{"formula": "hexagonal Cr₃N₄", "sg": "P6̄m2, no. 187", "xc": "DFT (r2SCAN)", "volume of the unit cell (7 atoms) [Å³]": 57.19}
{"formula": "cubic Zn₄RuHf", "sg": "F4̄3m, no. 216", "xc": "DFT (r2SCAN)", "volume of the unit cell (Z = 4) [Å³]": 340.6}
{"formula": "NaSn2F5", "sg": "P42/nbc", "xc": "DFT (r2SCAN)", "volume of the unit cell [Å³]": 1102, "number of atoms in the cell": 64}
{"formula": "monoclinic In₄P₆S₁₈", "sg": "P2₁/c, no. 14", "xc": "hybrid DFT (HSE06)", "volume of the unit cell (Z = 2) [Å³]": 1425, "volume per atom [Å³]": 25.45}
{"formula": "tetragonal Ru₃MoSi₂", "sg": "P4/mmm, no. 123", "xc": "PET-OMat-S (machine-learned potential)", "volume of the unit cell (6 atoms) [Å³]": 79.87}
{"formula": "orthorhombic RhRu₃", "sg": "Pmm2, no. 25", "xc": "DFT (PBEsol)", "volume of the unit cell (4 atoms) [Å³]": 53.41}
{"formula": "trigonal Pd₂Pt", "sg": "P3̄m1, no. 164", "xc": "DFT (PBEsol)", "volume of the unit cell (3 atoms) [Å³]": 44.03}
{"formula": "InGaAlP3", "sg": "Cm", "xc": "PET-OMAD-S (machine-learned potential)", "volume of the unit cell [Å³]": 262.2, "number of atoms in the cell": 12, "volume per atom [Å³]": 21.85}